## U3Pt4 (R-3)
r2SCAN results
modulus of rigidity: 24.4 GPa
modulus of elasticity: 68.6 GPa
Poisson ratio: 0.41
crystallographic density Dx: 16.7 g/cm³
B: 122 GPa
A^U: 0.19

## cubic Mg4B6O12Se (I-43m)
r2SCAN results
modulus of rigidity: 77.0 GPa
modulus of elasticity: 201 GPa
Poisson ratio: 0.31
crystallographic density Dx: 3.12 g/cm³
B: 174 GPa
A^U: 0.08

## triclinic Co2As2O5 (P-1)
r²SCAN+U results
modulus of rigidity: 27.5 GPa
modulus of elasticity: 69.2 GPa
Poisson ratio: 0.26
crystallographic density Dx: 4.76 g/cm³
B: 41.6 GPa
A^U: 1.0

## BaSr3Pt8 (R3m)
r2SCAN results
modulus of rigidity: 51.7 GPa
modulus of elasticity: 136 GPa
Poisson ratio: 0.32
crystallographic density Dx: 13.4 g/cm³
B: 126 GPa
A^U: 0.14

## Mg2Ni2Ta2O9 (P-3c1)
r²SCAN+U results
modulus of rigidity: 83 GPa
modulus of elasticity: 215 GPa

## tetragonal Ca-Au-Bi compound Ca4Au3Bi (I4/mmm)
r2SCAN results
modulus of rigidity: 24.7 GPa
modulus of elasticity: 63.7 GPa
Poisson ratio: 0.29
crystallographic density Dx: 7.89 g/cm³
B: 50.5 GPa
A^U: 0.06

## orthorhombic Ba2BN2F (Pnma)
r2SCAN results
modulus of rigidity: 15.9 GPa
modulus of elasticity: 43.8 GPa
Poisson ratio: 0.38
crystallographic density Dx: 4.71 g/cm³
B: 61.4 GPa
A^U: 3.8

## tetragonal Ti-Cu compound Ti2Cu3 (I4/mmm)
r2SCAN results
modulus of rigidity: 55.7 GPa
modulus of elasticity: 149 GPa
Poisson ratio: 0.33
crystallographic density Dx: 6.97 g/cm³
B: 147 GPa
A^U: 2.1

## orthorhombic MgK2SiS4 (Fddd)
r²SCAN+rVV10 results
modulus of rigidity: 10 GPa
modulus of elasticity: 27 GPa

## monoclinic Nb-Ru-Ir-Au compound Nb2RuIrAu2 (P2/m)
PBEsol results
modulus of rigidity: 59 GPa
modulus of elasticity: 162 GPa

## orthorhombic Zr4C2P (Cmcm)
r2SCAN results
modulus of rigidity: 109 GPa
modulus of elasticity: 271 GPa
Poisson ratio: 0.24
crystallographic density Dx: 6.29 g/cm³
B: 176 GPa
A^U: 0.26

## triclinic W6OsTiBa16O40 (P1)
r2SCAN results
modulus of rigidity: 43 GPa
modulus of elasticity: 109 GPa